rhombohedral ordered K0.5Na0.5Sr0.5Ca0.5Br3 in No. 146 by r²SCAN → unit cell volume (hexagonal axes) 1048 Å³, number of atoms in the cell 30
rock-salt GaN by GFN1-xTB (tight binding) → unit cell volume 88.35 Å³, number of atoms in the cell 8, volume per atom 11.04 Å³
monoclinic PbSn2Ca3Te6 in No. 12 by LDA → unit cell volume 739.4 Å³, number of atoms in the cell 24
orthorhombic AuY in No. 63 by PBEsol → unit cell volume (8 atoms) 184.4 Å³
tetragonal Ni3P by PBE → unit cell volume (Z = 8) 351.5 Å³
orthorhombic CsB3O5 in No. 19 by r²SCAN+D3 → unit cell volume (Z = 4) 477.7 Å³, volume per atom 13.27 Å³
KSr2O6I in R-3 by PBEsol+D3(BJ) → unit cell volume (hexagonal axes) 445.0 Å³, number of atoms in the cell 30, volume per atom 14.83 Å³
ErFe2Co2B in Cmm2 by PBE → unit cell volume 300.5 Å³, number of formula units Z 4, volume per atom 12.52 Å³
triclinic ordered Sr0.5Ca0.5AlSiN3 in No. 1 by HSE06 → unit cell volume 143.4 Å³, number of atoms in the cell 12
sarcopside-type Ni3P2O8 by r²SCAN+U+rVV10 → unit cell volume (Z = 2) 273.8 Å³
monoclinic NbCsCl6 in No. 15 by r²SCAN+rVV10 → unit cell volume (Z = 4) 897.9 Å³
monoclinic Al3Si33BC36 in No. 8 by r²SCAN → unit cell volume (Z = 2) 1508 Å³